{"compound": "TlPuSn2I8", "space_group": "P2/m", "method": "r2SCAN+U", "magnitude of the Pu spin magnetic moment with spin-orbit coupling [μB]": 4.76, "net spin moment with SOC [μB per formula unit]": 4.86}
{"compound": "tetragonal Cu3KO4", "space_group": "P4/mmm", "method": "r2SCAN+U+rVV10", "formation energy per atom [eV per atom]": -0.9}
{"compound": "orthorhombic Mg3NiO4", "space_group": "Cmmm", "method": "DFT (PBEsol)", "formation energy per atom [eV per atom]": -2.2}
{"compound": "Mg6SiO8", "space_group": "Fm-3m", "method": "DFT (r2SCAN)", "crystallographic density D_x [g/cm³]": 3.50, "energy above the lowest-energy combination of other phases [meV/atom]": 45, "E_coh [eV per atom]": 5.49}
{"compound": "triclinic C16H20Co3N14O12", "space_group": "P-1", "method": "r2SCAN+rVV10", "in-plane electron mass [m0]": 16, "DOS effective mass m_d* of the conduction band [m0]": 7.8, "300 K effective density of conduction-band states N_C [cm^-3]": 5.5e+20, "separation between the lowest conduction band and the next one of the same spin [eV]": 0.04, "opposite-spin CB edge relative to the overall CB minimum [eV]": 0.02, "hole effective mass m_p* [m0]": 18}
{"compound": "monoclinic C8H12CuN6O8", "space_group": "P21/c", "method": "hybrid DFT (HSE06)", "calculated bandgap energy [eV]": 4.4}
{"compound": "TlMo3Te3", "space_group": "P63/m", "method": "r2SCAN+rVV10", "luminous transmittance of a 10 nm thick film [%]": 23, "spectral width of the hyperbolic regime [eV]": 0.23, "average imaginary part of the interband relative permittivity (800–2500 nm)": 2.6}
{"compound": "monoclinic Cd2H2O6S", "space_group": "C2/c", "system": "interstitial Cd (Cd_i), optimal growth conditions for forming the defect", "method": "r2SCAN with HSE06 band edges", "remark": "further charges may be stable", "formation energy at the VBM for charge state +2 [eV]": -3.62, "formation energy at the VBM for charge state +1 [eV]": 0.06, "formation energy at the VBM for charge state 0 [eV]": 3.38}